Computed values

formula  symmetry  case  theory  remark  result
Ge44S23Sb21Se12 glass  -  -  r2SCAN+rVV10  a learned potential made the glass  mass density 4.74 g/cm^3
monoclinic YSc3Te2  C2/m  -  DFT-HSE06  -  theoretical E_gap 0.00 eV
monoclinic HfZrO  P21/c  -  DFT-r2SCAN  -  400–700 nm absorption cross section per volume of a sphere in water in the small-particle limit 15 μm²/μm³; 700–1350 nm absorption cross section per volume of a sphere in water in the small-particle limit 5.6 μm²/μm³
Zr6PdZn  I4/mmm  -  DFT-r2SCAN  -  EFG Vzz (Pd) -1.80 ×10²¹ V/m²; EFG asymmetry (Pd) 0.00; Pd NQCC (absolute value) 28.7 MHz; frequency of the uppermost Pd NQR line 8.62 MHz; EFG Vzz (Zn) -4.19 ×10²¹ V/m²; EFG asymmetry (Zn) 0.00
Te2As2S  R-3m  sheet, 1 layer  r2SCAN+D3(BJ)  -  surface IP 5.01 eV
cubic Zn4GeSiO8  F-43m  -  DFT-r2SCAN  -  bulk modulus B0 201 GPa
monoclinic SbB3O6  C2  T = 300 K  DFT-r2SCAN  -  cubic force at classical thermal amplitudes (% of harmonic) 12
tetragonal La4SnBi2  I-42d  -  DFT-PBEsol  -  shear modulus G 26 GPa; Young's modulus of elasticity 68 GPa
Sr3Ni3Ga8  Immm  -  DFT-r2SCAN  -  volume 19.3 A^3/atom
gallium(III) nitride  -  hafnium hopping between interstitial positions, wurtzite, net charge +4  RPA+ on HSE06's orbitals  In r2SCAN a form with the displaced host atom further from the guest, or the host further rearranged, lies up to 0.2 eV below the lowest compact form; this method missed its lab check  migration energy within the (0 0 1) plane 1.78 eV
NaInGeO4  I-4  -  DFT-r2SCAN  -  static εr 6.0
hexagonal Mg3CuAl3Si2  P-62m  -  DFT (LDA)  -  ΔEf -0.15 eV atom⁻¹
orthorhombic Ag2CdSiTe2Se2  Fmm2  valence-band holes  r2SCAN + spin-orbit coupling  The undoped crystal's own electrons and holes change the coefficient by 10 μV/K or more up to 10¹⁸ per cm³ at 600 K and up to 10¹⁹ at 900 K, and the second set's often at heavier doping and lower temperature too. Those values, of which some even have their sign reversed, hang on the gap, and on giving electrons and holes the same relaxation time. r2SCAN usually makes a gap too narrow. HSE06 gives these bands a gap of 0.91 eV  (S²σ/τ)_max at T = 300 K subject to abs(S) ≥ 100 μV/K 15 ×10¹⁰ W/(m K² s)
orthorhombic RbKTe  Pnma  -  r2SCAN+rVV10  -  theoretical E_gap 2.46 eV
trigonal La2PdPt3Sn2  P3m1  -  DFT-r2SCAN  -  DOS(EF) 0.53 per eV per atom
orthorhombic NdPd2Si  Pnma  -  DFT-r2SCAN  -  400–700 nm absorption cross section per volume of a sphere in water in the small-particle limit 17 μm²/μm³; 700–1350 nm absorption cross section per volume of a sphere in water in the small-particle limit 4.6 μm²/μm³
hexagonal Nb4C2BiAs  P-6m2  -  DFT-r2SCAN  -  real part of the dielectric constant at a wavelength of 633 nm -0.19; imaginary part of the relative permittivity at 633 nm 22
orthorhombic VPd2  Cmcm  -  DFT-HSE06  doubtful; without LO-TO splitting  highest optical phonon frequency at Γ 228 1/cm
triclinic C22H24CoN4O8  P-1  -  r2SCAN+rVV10  -  shear modulus G 8.0 GPa; Young's modulus of elasticity 21.4 GPa; Poisson's ratio (μ) 0.33; ρ 1.62 g/cm^3; B 16.6 GPa; universal elastic anisotropy (AU) 7.4
VCl2·2H2O  C2/m  -  r2SCAN+U+rVV10  -  shortest O–H distance 0.97 Å; shortest V–O distance 2.11 Å; shortest H–Cl distance 2.22 Å
tetragonal Rh2CrGa  I4/mmm  -  DFT-r2SCAN  -  EFG Vzz (Ga) -0.66 ×10²¹ V/m²; EFG asymmetry (Ga) 0.08; Ga NQCC (absolute value) 2.72 MHz; frequency of the uppermost Ga NQR line 1.36 MHz
orthorhombic Rb4HCl3  Cmmm  -  HSE06+BSE  -  ground-state direct-exciton binding energy 1.502 eV; lowest optically allowed excitonic transition energy 3.414 eV; BSE refractive index at 589 nm 1.793
FeAl5  I4/mcm  -  vdW-DF2  -  D(E) averaged from about 0.4 eV below to about 0.4 eV above EF 0.606 states/eV per atom
LiTaO3 (11-20) (R3c)/Ni (100) (Fm-3m)  -  -  r2SCAN+rVV10  it rests on a soft mode; an idealized interface; this method failed its lab check  relaxed-ion interfacial 1/C -0.3 m²/F; relaxed-ion equivalent oxide thickness change ΔEOT -0.1 Å